{"formula": "BaB4S7", "sg": "Pmn21", "xc": "r²SCAN", "remark": "signs depend on the cell's orientation", "electronic contribution to the electro-optic coefficient r33 [pm/V]": 1.93, "electronic contribution to the electro-optic coefficient r51 [pm/V]": -0.92, "electronic contribution to the electro-optic coefficient r13 [pm/V]": -0.94, "electronic contribution to the electro-optic coefficient r23 [pm/V]": -0.56, "electronic contribution to the electro-optic coefficient r42 [pm/V]": -0.54}